Calculated properties

Ti2CoP (space group Amm2) by DFT-PBEsol -> unit cell volume (Z = 2) 107.2 Å³
MoCr<sub>5</sub> (space group Cmmm) by DFT-PBEsol -> volume of the conventional unit cell 142.8 Å³, number of atoms in the cell 12
Mg2CdZnO4 (space group Cmmm) by DFT-PBEsol -> cell volume V 168.2 Å³, number of atoms in the cell 16
Al<sub>6</sub>N<sub>5</sub>P (space group P3m1) by DFT-PBEsol -> volume of the conventional unit cell 141.0 Å³, number of atoms in the cell 12
tetragonal TlSe (space group I4/mcm) by DFT-PBE -> conventional cell volume (Z = 8) 483.7 Å³
GdMg<sub>2</sub>Rh (space group Cmcm) by DFT-r2SCAN -> volume of the unit cell (16 atoms) 346.1 Å³, volume per atom 21.63 Å³
Zr<sub>4</sub>C<sub>3</sub>N (space group Pm-3m) by DFT-PBEsol -> unit-cell volume (Z = 1) 100.1 Å³
Hf<sub>5</sub>Ti<sub>3</sub>Cr<sub>6</sub> (space group Pm) by DFT-r2SCAN -> conventional cell volume (14 atoms) 226.7 Å³